First-principles data

cubic Al4CoCu3 (Im-3m); DFT-r2SCAN; density 6.00 g cm⁻³; energy relative to competing phases 37 meV per atom; cohesive energy 4.13 eV atom⁻¹; electronic density of states at the Fermi level N(EF) 0.27 per eV per atom
orthorhombic Ag4Cu (Immm); DFT-r2SCAN; density 10.16 g cm⁻³; mean distance to the closest neighbouring atom 2.779 Å; lattice parameter a 2.885 Å; unit-cell edge length b 3.878 Å; cell parameter along the c axis 14.46 Å; average distance from the Cu site to its 12 nearest neighbors 2.805 Å
amorphous B8Fe73P19; DFT-r2SCAN (remark: a learned potential made the glass); density 6.983 g cm⁻³; CN_avg 11.899; bond length (mean) 2.517 Å; formation energy -0.104 eV atom⁻¹
Al2SSe2 (C2/m); r2SCAN+D3(BJ); density 3.599 g cm⁻³; mean distance to the closest neighbouring atom 2.352 Å; lattice parameter a 19.61 Å; unit-cell edge length b 3.659 Å; cell parameter along the c axis 6.276 Å; lattice angle β of the conventional cell 90.52 deg
hexagonal Al3Ca2Rh (P63/mmc); DFT-r2SCAN; density 3.71 g cm⁻³; energy relative to competing phases 1 meV per atom; cohesive energy 4.01 eV atom⁻¹; electronic density of states at the Fermi level N(EF) 0.49 per eV per atom
triclinic O6RhWY (P-1); DFT-r2SCAN; density 7.11 g cm⁻³; energy relative to competing phases 121 meV per atom; cohesive energy 6.15 eV atom⁻¹
rhombohedral GaSiTe (R-3m); DFT-r2SCAN; density 4.53 g cm⁻³; energy relative to competing phases 28 meV per atom; cohesive energy 3.53 eV atom⁻¹
hexagonal CGaV2 (P63/mmc); DFT-r2SCAN; density 6.48 g cm⁻³; energy relative to competing phases -58 meV per atom; cohesive energy 5.54 eV atom⁻¹; electronic density of states at the Fermi level N(EF) 0.58 per eV per atom [experiment: density 6.39 g/cm³ (theoretical density from lattice parameters)]
amorphous B6Co65Fe14Zr15; DFT-r2SCAN (remark: a learned potential made the glass); density 8.10 g cm⁻³
beta-Ga2Se3; r2SCAN+rVV10; density 5.08 g cm⁻³; energy relative to competing phases -24 meV per atom; cohesive energy 3.53 eV atom⁻¹ [experiment: Ga2Se3 (phase not stated): cohesive energy 3.37 eV per atom (heats of formation)]
NaPr9Si6O24S2 (P3); DFT-r2SCAN; density 5.40 g cm⁻³; energy relative to competing phases -14 meV per atom
rhombohedral Al4Ge2NiTb (R-3m); DFT-r2SCAN; density 5.29 g cm⁻³; energy relative to competing phases -50 meV per atom; electronic density of states at the Fermi level N(EF) 0.16 per eV per atom